MnBi₂Se₄ (space group Fd3̄m); r²SCAN + SOC; orbital moments (spins along a, Mn) 0.010 μB
CoLi₄SiO₆ (space group C2); r²SCAN + SOC; orbital moments (spins along [4 0 −3], Co) -0.001 μB; orbital moments (spins along b, Co) 0.046 μB
Pt₃Pd₄Cr (space group Immm); r²SCAN + SOC; orbital moments (spins along c, Cr) 0.103 μB
CrMnRuSn (space group F-43m); r²SCAN + SOC; orbital moments (spins along a, Cr) -0.008 μB; orbital moments (spins along a, Mn) 0.014 μB